Calculated properties

At the r2SCAN+U level, ScTiO$_3$ (R-3) shows a modulus of rigidity (G) of 58 GPa and a tensile modulus of 158 GPa.

According to r2SCAN+rVV10 shifted to the HSE06 gap, MnPdO$_6$ (P1) has a 589 nm refractive index along an indicatrix axis inclined at 37° to a of 3.66, a refractive index at 589 nm at 42° to the c axis of 3.84 and a principal refractive index at 589 nm (56° from b) of 4.65.

At the r2SCAN+rVV10 shifted to the HSE06 gap level, Cs$_2$Cu$_2$NpSe$_4$ (C2/m) shows a computed offset of the absorption onset above the band gap of 0.33 eV, an optical absorption edge at 10 μm⁻¹ (direct transitions only) of 2.09 eV, an α at 589 nm (direct transitions only) of 11 per μm and a η$_{max}$ of an ideal 0.5 μm thick solar cell (direct transitions only) of 21.9 %.

At the HSE06 level, Zr(O2)(SO4) (Pnma) shows an optical dielectric constant of 2.81, a refr. index of 1.68, a birefringence magnitude of 0.074, a reflectivity below the band gap of 0.064 and an electronic dipole polarizability of 9.97 Å³ per formula unit.

According to r2SCAN+rVV10, KAlH$_4$P$_4$O$_{14}$ (P-1) (evaluated at temperature T = 300 K) has a median heat-carrier speed in the least thermally conductive direction of 1.7 km s⁻¹.

At the r²SCAN level, LaZnSn (P-6m2) shows a plasma frequency ω$_p$ of 3.40 eV, an rms Fermi velocity ⟨v_F²⟩^(1/2) of 4.53 ×10⁵ m/s, a ρ$_{0λ}$ product of 20.1 ×10⁻¹⁶ Ω m², a minimum unscreened plasma frequency of 2.94 eV, a Drude plasma energy (maximum over directions) of 3.60 eV and a ρ$_{0λ}$ along the best axis of 19.1 ×10⁻¹⁶ Ω m².

At the PBEsol+DMFT at 600 K with a fixed double counting level, V$_2$RuPt (Cmmm) shows a magnetic-ion contribution to the states at the poorer edge of the DMFT gap (0 if there is no gap or a wide band sets it) of 0.00 %.

At the r²SCAN level, ScMgZn$_4$ (P6/mmm) shows a 3d orbital population per Sc atom (occupied states) of 2.5, an occupied Sc 3d band center relative to the Fermi level of -1.63 eV, a 3d orbital population per Zn atom (occupied states) of 10 and an occupied Zn 3d band center relative to the Fermi level of -7.42 eV.